First-principles data

- PuICl (C2/m): r2SCAN+rVV10 Pu–Cl nearest-neighbor distance 2.82 Å, Pu–I nearest-neighbor distance 3.15 Å
- BaNiSn2 (Cmcm): r2SCAN Ni–Sn nearest-neighbor distance 2.58 Å, Ba–Sn nearest-neighbor distance 3.54 Å
- NaBa4Ru3O12 (P63mc): r2SCAN Ru–O nearest-neighbor distance 1.86 Å, Na–O nearest-neighbor distance 2.24 Å, Ba–O nearest-neighbor distance 2.86 Å
- C6H12K2MnN8O16 (P-1): r2SCAN+U+rVV10 K–O nearest-neighbor distance 2.69 Å
- Ca10(CO3)(PO4)6 (P1): r2SCAN C–O nearest-neighbor distance 1.26 Å, P–O nearest-neighbor distance 1.53 Å, Ca–O nearest-neighbor distance 2.28 Å
- Tl2YInCl6 (R3): r2SCAN+rVV10 Y–Cl nearest-neighbor distance 2.63 Å, In–Cl nearest-neighbor distance 3.03 Å, Tl–Cl nearest-neighbor distance 3.14 Å
- BaMgRuGa2 (P4/mmm): r2SCAN Ru–Ga nearest-neighbor distance 2.43 Å, Mg–Ru nearest-neighbor distance 2.51 Å, Ba–Mg nearest-neighbor distance 3.44 Å
- Sc6Mg2O (Fm-3m): r2SCAN Sc–O nearest-neighbor distance 2.23 Å, Sc–Mg nearest-neighbor distance 3.22 Å
- Cu4(NH3)(CN2)2 (P63mc): r2SCAN N–H nearest-neighbor distance 1.02 Å, C–N nearest-neighbor distance 1.18 Å, Cu–N nearest-neighbor distance 1.84 Å
- TmMn6Ga2Sn4 (P6/mmm): r2SCAN Mn–Ga nearest-neighbor distance 2.60 Å, Mn–Sn nearest-neighbor distance 2.85 Å, distance between nearest tin atoms 2.91 Å, Tm–Sn nearest-neighbor distance 2.97 Å
- Cu2AlF6 (Pnnm): r2SCAN Al–F nearest-neighbor distance 1.80 Å, Cu–F nearest-neighbor distance 1.98 Å
- La4SbAs2Te (P2/m): r2SCAN+rVV10 La–As nearest-neighbor distance 3.07 Å, La–Sb nearest-neighbor distance 3.23 Å, La–Te nearest-neighbor distance 3.26 Å
- ScPuO4 (R-3m): r2SCAN Pu–O nearest-neighbor distance 2.09 Å, Sc–O nearest-neighbor distance 2.14 Å
- Ti2NbPt3 (Imma): r2SCAN distance between nearest niobium atoms 2.74 Å, Ti–Pt nearest-neighbor distance 2.76 Å, Ti–Nb nearest-neighbor distance 2.80 Å
- TmFe5P3 (Pnma): r2SCAN Fe–P nearest-neighbor distance 2.27 Å, Tm–P nearest-neighbor distance 2.80 Å
- Rb2CaCd2O4 (C2/m): r2SCAN Cd–O nearest-neighbor distance 2.08 Å, Ca–O nearest-neighbor distance 2.44 Å, Rb–O nearest-neighbor distance 2.76 Å